DFT results

- Bi2Te3-type diindium tritelluride: r²SCAN+rVV10 wavelength (dip in reflectance) 600 nm, reflectance (dip in reflectance) 40 %
- La2ZnIrO6 in R-3, rhombohedral: r²SCAN shifted to the HSE06 gap theoretical onset above band gap 0.14 eV, onset of direct absorption at 10 per μm 1.47 eV, efficiency of an ideal solar cell 0.5 μm thick by direct absorption 21.2 %
- BaNiP in Cmce, orthorhombic: r2SCAN meta-GGA sunlight absorbed by an opaque piece 55 %, daylight through a 10 nm film 45 %, width of hyperbolic range 0.00 eV, mean interband ε2 from 800 to 2500 nm 23
- Sn2BiSb2 in R-3m: r²SCAN+rVV10 field gradient Vzz (Sb) 4.05 ×10²¹ V/m², field gradient's asymmetry (Sb) 0.00, quadrupole coupling size (Sb) 53.2 MHz, highest NQR line (Sb) 16.0 MHz